Computed values

BaAu2SiS4 [I222], holes | HSE06 + spin-orbit coupling | highest power factor over relaxation time (300 K): 3.2 ×10¹⁰ W/(m K² s) | highest power factor over relaxation time (600 K): 8.6 ×10¹⁰ W/(m K² s) | highest power factor over relaxation time (900 K): 14 ×10¹⁰ W/(m K² s)
orthorhombic inverse perovskite Ca₃GeO [Pnma], conduction electrons | r2SCAN + spin-orbit coupling (remark: The undoped crystal's own electrons and holes change the coefficient by 10 μV/K or more up to 10¹⁸ per cm³ at 600 K and up to 10¹⁹ at 900 K, and the second set's often at heavier doping and lower temperature too. Those values hang on the gap, and on giving electrons and holes the same relaxation time. r2SCAN usually makes a gap too narrow. HSE06 gives these bands a gap of 0.65 eV) | highest power factor over relaxation time (600 K): 13 ×10¹⁰ W/(m K² s) | highest power factor over relaxation time (900 K): 22 ×10¹⁰ W/(m K² s)